DFT results

[DD-r²SCANH] rhombohedral RbAlIn2Cl6 [R3]: calculated band-gap energy = 5.56 eV
[r²SCAN+U] Cu2CoB2O6 [P21/c]: distance to the convex hull = 47 meV/atom, density = 4.59 g cm⁻³